Computed values

monoclinic Ga2Sn3Cl8 [C2/m] / r²SCAN+rVV10 / unit cell volume (Z = 2): 774.3 Å³
monoclinic Mg2Ag2Au3 [C2/m] / r2SCAN / unit cell volume: 244.7 Å³ / number of formula units Z: 2 / volume per atom: 17.48 Å³
rhombohedral Pb2InTaO6 [R3] / r2SCAN / unit cell volume (hexagonal axes, Z = 3): 416.4 Å³
rock salt MnS / PBE (remark: not the ground state) / unit cell volume: 132.8 Å³ / number of formula units Z: 4
rhombohedral MgZnSi2O6 [R3] / PBEsol / unit cell volume (hexagonal axes): 268.1 Å³ / number of formula units Z: 3
monoclinic Na3CuHg2Ge2S8 [C2] / r2SCAN / unit cell volume (Z = 2): 755.1 Å³
NaCuVO4 [Cmcm] / PET-OMat-S (machine-learned potential) / unit cell volume (Z = 4): 351.0 Å³ / volume per atom: 12.54 Å³
rhombohedral As2Se3 [R3] / r²SCAN+rVV10 / unit cell volume (hexagonal axes, 15 atoms): 453.8 Å³
cubic CrRh3 [Pm-3m] / PBEsol / unit cell volume (4 atoms): 52.26 Å³
Zn2HgS3 [P1] / rVV10 / unit cell volume: 246.5 Å³ / number of formula units Z: 2
orthorhombic ordered Sn0.25Si0.75O2 [Immm] / PBE / unit cell volume: 219.9 Å³ / number of atoms in the cell: 24 / volume per atom: 9.162 Å³
orthorhombic BaPbHf2O6 [Pmm2] / PBE / unit cell volume (10 atoms): 146.5 Å³